compound; symmetry; case; method; remark; result
ZnVO₃ (001); P1̄; t_film = 15.0 Å; r2SCAN+rVV10; -; largest spin moment on one atom 0.803 μB
Rb₃CeBi₂Te₆; C2/m; -; DFT-HSE06; -; computed band gap 2.40 eV
ordered HgS₀.₂Te₀.₈; R3m; -; DFT-r2SCAN; without LO-TO splitting; highest zone-center phonon 237 cm⁻¹
SrPdZn; Pnma; -; DFT-r2SCAN; -; "colour CIELAB (L*) 83; colour CIELAB (a*) -4; colour CIELAB (b*) 8; colour CIELAB (C*) 10"
GdAuAl4Ge2; R-3m; -; DFT-r2SCAN; -; "absorption of a small sphere in water (400 to 700 nm) 10 μm²/μm³; absorption of a small sphere in water (700 to 1350 nm) 5.6 μm²/μm³"
SrV(AsO₄)₂ (101); C2/m; O-terminated, with O and 2 O beneath, from the bulk band edges; r2SCAN+U; -; surface ionization energy 7.11 eV
AgPbPuCl₆; P4₂nm; -; r2SCAN+U; -; formation energy -1.66 eV per atom
CaRuSi₃; I4mm; -; DFT-r2SCAN; -; resistivity times mean free path along worst axis 19.1 ×10⁻¹⁶ Ω m²
La₂NiPdGe₂; P6̄m2; -; DFT-r2SCAN; -; resistivity times mean free path along worst axis 32.8 ×10⁻¹⁶ Ω m²
TiAu₄; I4/m; under biaxial strain of +2% in the (001) plane; DFT (LDA); -; "energy relative to the unstrained cell 4.552 meV/atom; mean in-plane stress, positive in tension 2.169 GPa"
a-Hf-Zr-O-N (cation ratio Hf:Zr = 54:46, N/(N+O) = 0.33); -; -; r2SCAN+rVV10; a learned potential made the glass; density 7.81 g/cm³
Cu2Cd3Br8; C2/m; -; r2SCAN+rVV10 shifted to the HSE06 gap; -; "onset of direct absorption at 1 per μm 3.18 eV; computed onset above band gap 0.28 eV; onset of direct absorption at 10 per μm 4.39 eV; direct absorption at 589 nm 0.00 per μm; efficiency of an ideal solar cell 0.5 μm thick by direct absorption 2.7 %"
BaAs₂Te₂Se₆; P1̄; -; r2SCAN+rVV10; -; "elastic constant (C44) 18.7 GPa; elastic constant (C55) 8.3 GPa; elastic constant (C66) 8.7 GPa; elastic constant (C14) 3.6 GPa; elastic constant (C15) -0.1 GPa; elastic constant (C16) 2.5 GPa"
Pr6CoBr10; P-1; -; r2SCAN+rVV10; -; "density 4.92 g/cm³; energy above competing phases 0 meV/atom"
KSn(SO₄)F; P1̄; -; DFT-r2SCAN; -; static dielectric constant 12.7
AgAu₂Pb; Cmc2₁; -2.25% biaxial strain parallel to (100), zero out-of-plane strain; DFT-HSE06; -; "density of states within about 0.2 eV of the Fermi level 0.257 states/eV per atom; energy relative to the unstrained cell 13.06 meV/atom; mean in-plane stress, positive in tension -4.857 GPa"